formula; space group; system; method; result
rhombohedral BiGaO3; #161; at 300 K; r2SCAN; "a-axis lattice thermal conductivity 4.0 W m⁻¹ K⁻¹; κ_lat (b axis) 4.0 W m⁻¹ K⁻¹; LTC along the c-axis 4.6 W m⁻¹ K⁻¹"
monoclinic CaZnSiO4·H2O; #9; at 600 K; r2SCAN; "a-axis lattice thermal conductivity 2.6 W m⁻¹ K⁻¹; κ_lat (b axis) 2.1 W m⁻¹ K⁻¹; LTC along the c-axis 2.7 W m⁻¹ K⁻¹"
CaIn2O4; Cmcm; at 600 K; r2SCAN; "lattice contribution to the thermal conductivity 3.4 W m⁻¹ K⁻¹; κ_lat without phonon-isotope scattering 3.4 W m⁻¹ K⁻¹; phonon thermal conductivity for a grain size of 100 nm 2.8 W m⁻¹ K⁻¹; lattice contribution to the thermal diffusivity 1.1 mm²/s; CV per unit volume 3.10 MJ/(m³ K); specific-heat-weighted anharmonic phonon linewidth in percent of frequency 5.6"
shandite-type Co3InSnS2; -; at 300 K; r2SCAN; "lattice contribution to the thermal conductivity 5.0 W m⁻¹ K⁻¹; κ_lat without phonon-isotope scattering 5.1 W m⁻¹ K⁻¹; phonon thermal conductivity for a grain size of 100 nm 4.0 W m⁻¹ K⁻¹; lattice contribution to the thermal diffusivity 2.1 mm²/s; CV per unit volume 2.41 MJ/(m³ K); specific-heat-weighted anharmonic phonon linewidth in percent of frequency 1.3"
tetragonal Y2VO4(PO4); #119; at 300 K; r2SCAN; "a-axis lattice thermal conductivity 8.0 W m⁻¹ K⁻¹; κ_lat (b axis) 8.0 W m⁻¹ K⁻¹; LTC along the c-axis 11 W m⁻¹ K⁻¹"
orthorhombic Cd2ZnO3; #44; at 300 K; r2SCAN; "lattice contribution to the thermal conductivity 10 W m⁻¹ K⁻¹; κ_lat without phonon-isotope scattering 11 W m⁻¹ K⁻¹; phonon thermal conductivity for a grain size of 100 nm 6.9 W m⁻¹ K⁻¹; lattice contribution to the thermal diffusivity 4.4 mm²/s; CV per unit volume 2.37 MJ/(m³ K); specific-heat-weighted anharmonic phonon linewidth in percent of frequency 1.3"
trigonal Sr3Mg2Cu2P4; #164; at 300 K; r2SCAN; "a-axis lattice thermal conductivity 4.7 W m⁻¹ K⁻¹; κ_lat (b axis) 4.7 W m⁻¹ K⁻¹; LTC along the c-axis 3.2 W m⁻¹ K⁻¹"
AgZnGaTe3; Cm; at 300 K; r²SCAN+rVV10; "a-axis lattice thermal conductivity 2.6 W m⁻¹ K⁻¹; κ_lat (b axis) 3.4 W m⁻¹ K⁻¹; LTC along the c-axis 2.5 W m⁻¹ K⁻¹"